DFT results

[r²SCAN] alpha-ThSi2-type LaGe2 (105) surface (I41/amd, No. 141), top layer Ge, then La, Ge and Ge: directionally averaged tensile surface stress = 1.3 N/m
[r2SCAN+rVV10] rocksalt ScSb (100) surface (Fm-3m, No. 225), top layer ScSb, then ScSb: directionally averaged tensile surface stress = 1.4 N/m
[r2SCAN+rVV10] Ga4InAgTe8 (100) surface (C2, No. 5), top layer Te (out of GaTe2), then GaTe (out of GaTe2) and Te: directionally averaged tensile surface stress = 0.4 N/m
[r²SCAN] ScAu2In (Fm-3m), (110) surface, ending in ScAu2In over ScAu2In: directionally averaged tensile surface stress = 2.2 N/m
[r²SCAN] Ho2Ni2Pb (Cmmm), (010) surface, ending in half a plane of Pb over Ho: directionally averaged tensile surface stress = 1.1 N/m
[r²SCAN] Cu2Cr3TaS8 (R-3m), (10-11) surface, ending in half a plane of Cr over Cu: directionally averaged tensile surface stress = -0.7 N/m
[r²SCAN] CoAl6Si2 (P-62m), (10-10) surface, ending in Al over Si: directionally averaged tensile surface stress = 0.7 N/m
[r²SCAN] hexagonal TiB2 (10-10) surface, top layer half a layer of Ti, then B: directionally averaged tensile surface stress = 1.4 N/m
[r2SCAN+rVV10] AsSe2 (110) surface (C2/m, No. 12), top layer As, then Se: directionally averaged tensile surface stress = 0.0 N/m
[r²SCAN] pyrite-type SiAs2 (201) surface, top layer As, then As and 2 Si: directionally averaged tensile surface stress = 1.5 N/m
[r²SCAN] YCoSi2 (Cmcm), (010) surface, ending in Si over Y: directionally averaged tensile surface stress = -0.1 N/m
[r2SCAN+U] TaFeBa4O8 (111) surface (Cmmm, No. 65), top layer O, then 2 Ba: directionally averaged tensile surface stress = 1.0 N/m
[r²SCAN] Fe5O8 (111) surface (C2/m, No. 12), top layer O, then Fe2O2, O and Fe: directionally averaged tensile surface stress = -0.2 N/m
[r²SCAN] FeAg2F6 (001) surface (C2/m, No. 12), top layer half a layer of Ag, then 3 F: directionally averaged tensile surface stress = -0.2 N/m
[r²SCAN] Ru2O5 (001) surface (C2/c, No. 15), top layer O, then O: directionally averaged tensile surface stress = 1.0 N/m
[r2SCAN+U+rVV10] WRb2Cl6 (20-1) surface (C2/m, No. 12), top layer RbCl3, then W: directionally averaged tensile surface stress = 0.1 N/m